Computed values

Within DFT (PBEsol), Pb4SSe3 (space group R3m) is found to have a conventional cell volume (hexagonal axes, 24 atoms) of 852.1 Å³ and a volume per atom of 35.50 Å³.
LaFeN2 (space group P3121) was studied in r2SCAN meta-GGA, where its conventional cell volume (Z = 3) equals 177.1 Å³.
Within r2SCAN+U, NaCo2As3O10 (space group P-1) is found to have a conventional cell volume of 399.4 Å³, a number of formula units Z of 2 and a volume per atom of 12.48 Å³.
BaC2O2N2 (space group R-3) was studied in r2SCAN+rVV10, where its conventional cell volume (hexagonal axes, 63 atoms) equals 866.2 Å³.
Within SevenNet-0 (machine-learned potential), As3Ba (space group P21/c) is found to have a conventional cell volume (16 atoms) of 454.7 Å³.
Within DFT (PBEsol), Co3Ge (space group I4/mmm) is found to have a conventional cell volume of 86.62 Å³, a number of formula units Z of 2 and a volume per atom of 10.83 Å³.
Within PET-MAD-S 1.6+D3(BJ) (machine-learned potential), CsF6GeLi (space group C2) is found to have a conventional cell volume of 294.7 Å³, a number of atoms in the cell of 18 and a volume per atom of 16.37 Å³.
Within r2SCAN+U, FeIn4LiO8 (space group F-43m) is found to have a conventional cell volume of 706.2 Å³ and a number of atoms in the cell of 56.
InScSe3 (space group P21/m) was studied in r2SCAN meta-GGA, where its conventional cell volume (10 atoms) equals 280.0 Å³.
Ge3AsP2 (space group C2/m) was studied in rev-vdW-DF2, where its conventional cell volume equals 529.2 Å³ and its number of formula units Z equals 4.
Within r2SCAN meta-GGA, antifluorite Na2S (space group Fm-3m) is found to have a conventional cell volume of 275.9 Å³ and a number of atoms in the cell of 12.
C6CrMoSi4 (space group P3m1) was studied in HSE12s, where its conventional cell volume equals 130.0 Å³ and its number of formula units Z equals 1.
Within r2SCAN+rVV10, Cl6HfK2 (space group P21/c) is found to have a conventional cell volume of 491.8 Å³ and a number of formula units Z of 2.
Within r2SCAN meta-GGA, CsRbBr2Cl4 (space group R-3m) is found to have a conventional cell volume (hexagonal axes, 24 atoms) of 772.2 Å³.
Within r2SCAN+U, CaNa2O9P2V (space group Pnma) is found to have a conventional cell volume of 693.0 Å³ and a number of formula units Z of 4.
Within r2SCAN meta-GGA, K3Ba3VAs4 (space group P63mc) is found to have a conventional cell volume (Z = 2) of 755.0 Å³ and a volume per atom of 34.32 Å³.
MgPb4Se2Te3 (space group I4mm) was studied in DFT (PBEsol), where its conventional cell volume (Z = 2) equals 601.6 Å³ and its volume per atom equals 30.08 Å³.
NaLiSr6Ir2O12 (space group R32) was studied in MACE-MPA-0 (machine-learned potential), where its conventional cell volume (hexagonal axes) equals 944.9 Å³ and its number of formula units Z equals 3.
Cr2MoO9 (space group P-3m1) was studied in MACE-MPA-0 (machine-learned potential), where its conventional cell volume (12 atoms) equals 159.8 Å³ and its volume per atom equals 13.32 Å³.
Within r2SCAN meta-GGA, AlCsO2 (space group Fd-3m) is found to have a conventional cell volume of 536.6 Å³, a number of formula units Z of 8 and a volume per atom of 16.77 Å³.
Within r2SCAN meta-GGA, BiLaNi (space group F-43m) is found to have a conventional cell volume of 301.5 Å³ and a number of formula units Z of 4.
Within r2SCAN+rVV10, Cl6CuPdTl2 (space group P21/m) is found to have a conventional cell volume of 638.4 Å³ and a number of formula units Z of 2.
L12 PtPd3 (space group Pm-3m) was studied in DFT-LDA, where its conventional cell volume equals 56.91 Å³ and its number of formula units Z equals 1.
Within r2SCAN+U, O8W3 (space group P21) is found to have a conventional cell volume (44 atoms) of 741.4 Å³.
RbBe4As3 (space group P4/mmm) was studied in r2SCAN meta-GGA, where its conventional cell volume equals 144.0 Å³ and its number of formula units Z equals 1.
Within DFT (PBE), B3NP2 (space group Cmc21) is found to have a conventional cell volume of 230.8 Å³ and a number of formula units Z of 4.
Within r2SCAN meta-GGA, CaIr4Lu (space group F-43m) is found to have a conventional cell volume of 420.7 Å³ and a number of atoms in the cell of 24.
Co2Ge2La (space group I4/mmm) was studied in revPBE, where its conventional cell volume (Z = 2) equals 177.6 Å³.
In2Mg3Ti3 (space group Amm2) was studied in PET-OMat-S (machine-learned potential), where its conventional cell volume equals 318.4 Å³, its number of formula units Z equals 2 and its volume per atom equals 19.90 Å³.
TlAsTe2 (space group R-3m) was studied in r2SCAN meta-GGA, where its conventional cell volume (hexagonal axes) equals 372.4 Å³, its number of formula units Z equals 3 and its volume per atom equals 31.03 Å³.
Within optB88-vdW, Cs2AuH5 (space group I4mm) is found to have a conventional cell volume of 354.8 Å³ and a number of atoms in the cell of 16.
Within SevenNet-0+D3(BJ) (machine-learned potential), SnZnO2 (space group Cm) is found to have a conventional cell volume (24 atoms) of 385.8 Å³.